We ran r2SCAN+rVV10 on orthorhombic PtBi2Te in Pnma and found that its DOS(EF) (with SOC) is 0.30 per eV per atom.
When hexagonal LaPtSb in P6_3/mmc is calculated with r2SCAN+rVV10, the DOS(EF) (with SOC) is 0.23 per eV per atom.
When orthorhombic Eu2Au3Al4Si2 in Cmmm is calculated with r2SCAN, the DOS(EF) (with SOC) is 0.63 per eV per atom.
When CaY2Ir9 in R-3m is calculated with r2SCAN, the DOS(EF) (with SOC) is 0.90 per eV per atom and the atomisation energy per atom including spin-orbit effects is 6.20 eV per atom.
We ran r2SCAN on hexagonal Zr3Ir2Sn3 in P-62m and found that its DOS(EF) (with SOC) is 0.58 per eV per atom.
When tetragonal Ca2AgAu2 in P4/mbm is calculated with r2SCAN, the DOS(EF) (with SOC) is 0.33 per eV per atom.
When tetragonal BaZnAm2S5 in I4/mcm is calculated with r2SCAN, the DOS(EF) (with SOC) is 0.92 per eV per atom.
We ran r2SCAN on tetragonal Cu5AgAu4 in P4/mmm and found that its DOS(EF) (with SOC) is 0.29 per eV per atom.
We ran r2SCAN on monoclinic Tl2Cu2CrSe4 in C2/m and found that its DOS(EF) (with SOC) is 0.36 per eV per atom.
We ran r2SCAN on Ti8Ta2Nb in C2/m and found that its DOS(EF) (with SOC) is 1.27 per eV per atom and its atomisation energy per atom including spin-orbit effects is 5.24 eV per atom.
When rhombohedral NiCo2MnTe6 in R3 is calculated with r2SCAN, the DOS(EF) (with SOC) is 0.40 per eV per atom.
When rhombohedral Rb12Au6O in R-3 is calculated with r2SCAN, the DOS(EF) (with SOC) is 0.71 per eV per atom.
When orthorhombic Y3ZrSb4 in Cmmm is calculated with r2SCAN+rVV10, the DOS(EF) (with SOC) is 0.29 per eV per atom.
When tetragonal MgWPd6 in P4/mmm is calculated with r2SCAN, the DOS(EF) (with SOC) is 0.32 per eV per atom.
When tetragonal Ni4Sb in I4/m is calculated with r2SCAN, the DOS(EF) (with SOC) is 0.80 per eV per atom.
We ran r2SCAN on rhombohedral BiCd2ZrO6 in R3 and found that its DOS(EF) (with SOC) is 0.17 per eV per atom.
When Sc3Au4 in I4/mmm is calculated with r2SCAN, the DOS(EF) (with SOC) is 0.45 per eV per atom.
When cubic Li2MgPb in Fm-3m is calculated with r2SCAN, the DOS(EF) (with SOC) is 0.22 per eV per atom.
We ran r2SCAN on tetragonal Y2MgPt3Ge4 in P-4m2 and found that its DOS(EF) (with SOC) is 0.30 per eV per atom.
We ran r2SCAN on monoclinic ScTi2TaN4 in P2/m and found that its DOS(EF) (with SOC) is 0.38 per eV per atom and its atomisation energy per atom including spin-orbit effects is 6.80 eV per atom.
When tetragonal La2RhAgBi4 in P-4m2 is calculated with r2SCAN+rVV10, the DOS(EF) (with SOC) is 0.69 per eV per atom.
We ran r2SCAN on tetragonal Ti2Co2Pt2ZnAl in P-4m2 and found that its DOS(EF) (with SOC) is 0.33 per eV per atom and its atomisation energy per atom including spin-orbit effects is 5.00 eV per atom.
We ran r2SCAN on tetragonal MgTaPd2 in P4/mmm and found that its DOS(EF) (with SOC) is 0.50 per eV per atom.
When monoclinic NbPt2Se3 in P2_1/m is calculated with r2SCAN+rVV10, the DOS(EF) (with SOC) is 0.40 per eV per atom.
We ran r2SCAN on rhombohedral SrNi2Pt in R-3m and found that its DOS(EF) (with SOC) is 0.62 per eV per atom.
When monoclinic Na2Pa2ZrSe6 in C2/m is calculated with r2SCAN+rVV10, the DOS(EF) (with SOC) is 0.57 per eV per atom.
We ran r2SCAN on tetragonal Y2Pt4CuP3 in P-4m2 and found that its DOS(EF) (with SOC) is 0.43 per eV per atom and its atomisation energy per atom including spin-orbit effects is 5.23 eV per atom.
When trigonal LaScCu2Sn2 in P-3m1 is calculated with r2SCAN, the DOS(EF) (with SOC) is 0.35 per eV per atom.
When rhombohedral Ba2CaPt7Al2 in R-3m is calculated with r2SCAN, the DOS(EF) (with SOC) is 0.36 per eV per atom.
We ran r2SCAN on tetragonal Nb2PtBe2 in P4/mbm and found that its DOS(EF) (with SOC) is 0.41 per eV per atom and its atomisation energy per atom including spin-orbit effects is 5.63 eV per atom.
When tetragonal Sr2NiPd4Sn3 in P-4m2 is calculated with r2SCAN, the DOS(EF) (with SOC) is 0.55 per eV per atom.
When monoclinic CaPtP2 in P2/m is calculated with r2SCAN, the DOS(EF) (with SOC) is 0.08 per eV per atom and the atomisation energy per atom including spin-orbit effects is 4.51 eV per atom.